Ga2AlN3 in Cmc21 (temperature: 300, grain: 20, mass of: Al, mass: 69.7) was studied in Boltzmann equation in r2SCAN, with Al's mass set to 69.7, where its coherence fraction κC/(κP + κC) at 300 K from r2SCAN BTE calculations with one element's mass modified equals 0.14 %, its four-phonon scattering fraction for heat-carrying modes at 300 K from the Boltzmann transport equation with r2SCAN and an altered atomic mass for one element equals 5.0 %, its Λ50 at 300 K (phonon BTE, r2SCAN, mass of one element changed) equals 404.1 nm, its κph,a (300 K, r2SCAN BTE, modified mass for one atomic species) equals 185.06 W/m·K, its κl,b (300 K, BTE, r2SCAN, mass substitution on one element) equals 204.66 W/m·K and its c-axis lattice thermal conductivity at 300 K from the Boltzmann transport equation in r2SCAN with the atomic mass of one element altered equals 210.16 W/m·K.